First-principles data

compound  symmetry  functional  computed smallest valence-to-conduction band separation at the same k-point [eV]
NaLiCdO2  P3m1  hybrid DFT (HSE06)  2.64